Computed values

- NaPdZn in P2/m, No. 10: PET-MAD, harmonic, on a structure that the potential relaxed and DFT didn't ratio of the lowest phonon gap's upper edge to its lower (1 if there is no gap) by a learned potential 1, zero-point energy by a learned potential 23.1 meV per atom, vibrational entropy at 298 K by a learned potential 121.5 J/(mol K)
- RbKTl2O2 in Cm, No. 8: r2SCAN meta-GGA isochoric heat capacity (50 K) 64.2 J/(mol K), isochoric heat capacity (100 K) 102.0 J/(mol K), isochoric heat capacity (200 K) 131.4 J/(mol K), isochoric heat capacity (298 K) 140.4 J/(mol K), isochoric heat capacity (600 K) 147.0 J/(mol K), isochoric heat capacity (1000 K) 148.8 J/(mol K)
- Ti2Fe3Si in P63/mmc, No. 194: r2SCAN meta-GGA energy above hull 0.0 meV/atom, cohesive energy 5.16 eV/atom, states at Fermi level 0.36 per eV per atom, unenhanced Sommerfeld coefficient 5.16 mJ/(mol K²), density 6.25 g/cm³
- Ni2Si3 in P63/mmc, No. 194: PET-OMAD-S (machine-learned potential) lowest optical phonon at the zone centre (negative if imaginary) 98.51 cm⁻¹, mean linear thermal expansion coefficient at 300 K 10.12 10⁻⁶/K, mean Grüneisen parameter at 300 K 1.757, heat capacity at constant pressure at 300 K 109.00 J/(mol K), entropy at 298.15 K 112.25 J/(mol K)
- RhNi3Cu4 in I4/mmm, No. 139, P = 15 GPa: PBEsol+DMFT electronic heat capacity coefficient γ 57.800 mJ/(mol K²)
- VTiSiGe3 in C2, No. 5: PBEsol+DMFT electronic heat capacity coefficient γ 6.972 mJ/(mol K²)
- Ti3V2O9 in C2/c, No. 15: r2SCAN+U vibrational entropy (50 K) 6 J/(mol K), vibrational entropy (100 K) 36 J/(mol K), vibrational entropy (200 K) 129 J/(mol K), vibrational entropy (298 K) 221 J/(mol K), vibrational entropy (600 K) 427 J/(mol K), vibrational entropy (1000 K) 596 J/(mol K)
- double perovskite barium magnesium tungstate (Ba2MgWO6) in Fm-3m, No. 225: r2SCAN meta-GGA lowest optical phonon at the zone centre (negative if imaginary) 122.9 cm⁻¹, mean linear thermal expansion coefficient at 300 K 9.861 10⁻⁶/K, mean Grüneisen parameter at 300 K 1.642, heat capacity at constant pressure at 300 K 201.4 J/(mol K), entropy at 298.15 K 217.9 J/(mol K) [observed: linear thermal expansion coefficient 12 10⁻⁶/K (cubic perovskite, 298 to 1473 K)]
- Sc4Pt9Al24 in P-1, No. 2: r2SCAN meta-GGA energy above hull 0.0 meV/atom, cohesive energy 5.10 eV/atom, states at Fermi level 0.21 per eV per atom, unenhanced Sommerfeld coefficient 18.1 mJ/(mol K²), density 7.06 g/cm³, formation energy with spin-orbit coupling -0.946 eV/atom
- Mg3Ni5PdSb3 in Imm2, No. 44: PBEsol+DMFT electronic heat capacity coefficient γ 12.60 mJ/(mol K²)
- Zr2Pd2Au in Cmcm, No. 63: r2SCAN meta-GGA energy above hull 37 meV/atom, cohesive energy 5.31 eV/atom, states at Fermi level 0.57 per eV per atom, unenhanced Sommerfeld coefficient 6.75 mJ/(mol K²), density 10.74 g/cm³, formation energy with spin-orbit coupling -0.726 eV/atom
- a-W80Ni20 (at.%): r2SCAN meta-GGA (remark: a learned potential made the glass; some cells are partly ordered) states at Fermi level 0.74 per eV per atom, bare Sommerfeld coefficient 2.0 ×10⁻⁴ k_B/K per atom
- Bi8Te3 in R-3m: r2SCAN+rVV10 isochoric heat capacity (50 K) 184 J/(mol K), isochoric heat capacity (100 K) 245 J/(mol K), isochoric heat capacity (200 K) 266 J/(mol K), isochoric heat capacity (298 K) 271 J/(mol K), isochoric heat capacity (600 K) 274 J/(mol K), isochoric heat capacity (1000 K) 274 J/(mol K)
- V2Ga in I4/mmm: PET-OMAD-S (machine-learned potential) lowest optical phonon at the zone centre (negative if imaginary) 206.0 cm⁻¹, mean linear thermal expansion coefficient at 300 K 8.982 10⁻⁶/K, mean Grüneisen parameter at 300 K 1.502, heat capacity at constant pressure at 300 K 69.69 J/(mol K), entropy at 298.15 K 83.82 J/(mol K)
- NbFe2Pd in P4/mmm, No. 123: r2SCAN meta-GGA energy above hull 181 meV/atom, cohesive energy 4.96 eV/atom, states at Fermi level 0.48 per eV per atom, unenhanced Sommerfeld coefficient 4.52 mJ/(mol K²), density 9.34 g/cm³
- AuIn2:Pd,Ga (3 Pd_Au per 7 Au sites, 3 Ga_In per 14 In sites): r2SCAN meta-GGA volume change on forming from the elements -0.81 %, heat of formation -0.3639 eV/atom, energy above competing phases 0.0210 eV/atom
- Ti2Ni3Pd3 in Pmmm, No. 47: r2SCAN meta-GGA energy above hull 61 meV/atom, cohesive energy 4.95 eV/atom, states at Fermi level 0.25 per eV per atom, unenhanced Sommerfeld coefficient 4.64 mJ/(mol K²), density 9.34 g/cm³
- BaCaBi3 in Pnna: r2SCAN+rVV10 energy above hull 12 meV/atom, cohesive energy 3.27 eV/atom, states at Fermi level 0.24 per eV per atom, unenhanced Sommerfeld coefficient 2.85 mJ/(mol K²), density 7.66 g/cm³, formation energy with spin-orbit coupling -0.847 eV/atom
- YMnS3 in Pnma: r2SCAN meta-GGA energy above hull 15 meV/atom, cohesive energy 4.89 eV/atom, states at Fermi level 0.11 per eV per atom, unenhanced Sommerfeld coefficient 1.30 mJ/(mol K²), density 4.07 g/cm³
- half-Heusler ScRhTe: DFT (PBEsol) lowest optical phonon at the zone centre (negative if imaginary) 179.7 cm⁻¹, mean linear thermal expansion coefficient at 300 K 9.289 10⁻⁶/K, mean Grüneisen parameter at 300 K 1.811, heat capacity at constant pressure at 300 K 71.52 J/(mol K), entropy at 298.15 K 96.96 J/(mol K)
- WC-type niobium(III) nitride (NbN), P = 2.5 GPa: r2SCAN meta-GGA entropy at 298.15 K 27.80 J/(mol K) [observed: NbN (phase not stated) at ambient pressure: standard entropy 8.25 cal/(mol K) (298 K)]
- Li2Sn(OH)6 (lithium hexahydroxostannate) in P21/c, No. 14: r2SCAN meta-GGA vibrational entropy (50 K) 10 J/(mol K), vibrational entropy (100 K) 40 J/(mol K), vibrational entropy (200 K) 114 J/(mol K), vibrational entropy (298 K) 184 J/(mol K), vibrational entropy (600 K) 357 J/(mol K), vibrational entropy (1000 K) 508 J/(mol K)
- Zr3In in Pm-3m: r2SCAN meta-GGA vibrational entropy (50 K) 14.4 J/(mol K), vibrational entropy (100 K) 52.0 J/(mol K), vibrational entropy (200 K) 110.0 J/(mol K), vibrational entropy (298 K) 147.6 J/(mol K), vibrational entropy (600 K) 216.0 J/(mol K), vibrational entropy (1000 K) 266.8 J/(mol K)
- LaNiZn2 in Cmcm, No. 63: r2SCAN meta-GGA energy above hull 0.0 meV/atom, cohesive energy 3.29 eV/atom, states at Fermi level 0.42 per eV per atom, unenhanced Sommerfeld coefficient 4.00 mJ/(mol K²), density 7.42 g/cm³